| formula | symmetry | functional | unscreened plasma frequency [eV] | Fermi-surface rms average of vF [×10⁵ m/s] | interconnect figure of merit ρλ [×10⁻¹⁶ Ω m²] | lowest plasma frequency ωp [eV] | maximum plasma energy ħω_p [eV] | ρλ product along the best axis [×10⁻¹⁶ Ω m²] |
|---|---|---|---|---|---|---|---|---|
| SrEuAg₂Sb₂ | P-3m1 | r2SCAN+rVV10 | 1.14 | 3.72 | 147 | 0.14 | 1.40 | 98.9 |
| Mg₇In₅ | C2/m | DFT-r2SCAN | 6.22 | 9.40 | 13.0 | 5.82 | 6.51 | 12.2 |
| HfAu₅ | C2/m | DFT-r2SCAN | 5.10 | 6.61 | 13.3 | 4.60 | 5.78 | 11.0 |
| TaCrPt2 | P4/mmm | DFT-r2SCAN | 4.77 | 3.64 | 9.86 | 4.34 | 5.52 | 8.28 |
| Sc₆SbAs₂S₃ | C2/m | DFT-r2SCAN | 3.69 | 5.21 | 19.8 | 3.12 | 4.27 | 15.9 |
| VMnCo₂ | P4/mmm | DFT-r2SCAN | 4.01 | 3.78 | 13.3 | 3.88 | 4.26 | 11.4 |
| LaAg6In6 | Immm | DFT-r2SCAN | 4.81 | 8.28 | 18.4 | 4.49 | 5.34 | 15.0 |
| TaNi₆Zn₅ | Cmmm | DFT-r2SCAN | 3.54 | 3.93 | 17.1 | 1.97 | 4.52 | 10.6 |
| TiSb₃S₈ | R-3m | r2SCAN+rVV10 | 2.91 | 5.45 | 32.5 | 1.06 | 3.49 | 22.8 |
| Ca2Pt3Si | R-3m | DFT-r2SCAN | 4.92 | 6.17 | 13.7 | 3.99 | 6.38 | 8.58 |
| BaNi6B4 | P-3m1 | DFT-r2SCAN | 3.14 | 3.07 | 15.9 | 3.07 | 3.27 | 15.0 |
| Fe₃Rh₄Zn | Pmmm | DFT-r2SCAN | 4.57 | 6.03 | 19.2 | 4.29 | 5.03 | 14.1 |
| Hf2Pd2Ag2InAl | P-4m2 | DFT-r2SCAN | 4.06 | 5.71 | 17.7 | 3.76 | 4.20 | 16.6 |
| YIr₂Al₉ | I4₁/amd | DFT-r2SCAN | 2.28 | 2.97 | 31.7 | 1.97 | 2.81 | 21.5 |
| Ta₃PtN | P2₁/m | DFT-r2SCAN | 3.45 | 3.52 | 15.5 | 2.41 | 4.21 | 11.3 |
| Y₂Fe₂Al | P4/mbm | DFT-r2SCAN | 3.61 | 4.02 | 16.8 | 3.39 | 4.01 | 13.5 |
| Sc₂Au₄Al₃ | Cmce | DFT-r2SCAN | 3.07 | 4.23 | 24.0 | 2.29 | 3.97 | 15.6 |
| ordered HfGa₀.₅Al₀.₅ | P2₁/m | DFT-r2SCAN | 4.80 | 5.66 | 12.7 | 3.67 | 6.25 | 7.82 |
| Fe5Pt | Cmmm | DFT-r2SCAN | 6.08 | 6.83 | 11.0 | 5.94 | 6.15 | 10.4 |
| Hf₂Cu₃Ga₄ | Cmce | DFT-r2SCAN | 3.87 | 5.42 | 18.9 | 3.16 | 4.53 | 14.0 |
| CrMn2 | P-3m1 | DFT-r2SCAN | 4.04 | 3.67 | 11.7 | 3.80 | 4.15 | 10.9 |
| HfCu₇Al₅ | Imm2 | DFT-r2SCAN | 4.75 | 6.60 | 15.1 | 4.14 | 5.62 | 11.1 |
| tetragonal Nb₅Ge₃ | - | DFT-r2SCAN | 3.61 | 4.51 | 17.9 | 3.49 | 3.67 | 17.4 |
| Er₃Al₂ | P4₂/mnm | DFT-r2SCAN | 1.20 | 1.50 | 56.6 | 1.19 | 1.20 | 55.8 |